Within HSE06, MoYO3 (Pnma) is found to have a cell volume V (Z = 4) of 241.6 Å³ and a volume per atom of 12.08 Å³. Within PET-OMat-S (machine-learned potential), Sn2Sr4SiGe3 (Cm) is found to have a cell volume V of 569.4 Å³ and a number of formula units Z of 2. L12 GaPt3 was studied in r2SCAN, where its cell volume V (Z = 1) equals 59.67 Å³ and its volume per atom equals 14.92 Å³. Within r2SCAN, TaNdBa2O6 (C2/m) is found to have a cell volume V of 317.6 Å³, a number of formula units Z of 2 and a volume per atom of 15.88 Å³. InPt2 (P6_3/mmc) was studied in MS0, where its cell volume V (Z = 2) equals 98.68 Å³ and its volume per atom equals 16.45 Å³. rock-salt InP (Fm-3m) was studied in r2SCAN, where its cell volume V equals 165.9 Å³ and its number of formula units Z equals 4. Within PBEsol, Mg2Ge2BiSb3 (C2) is found to have a cell volume V (16 atoms) of 508.5 Å³ and a volume per atom of 31.78 Å³. Within PBE, Bi2AlIn (P3m1) is found to have a cell volume V of 145.6 Å³ and a number of atoms in the cell of 4.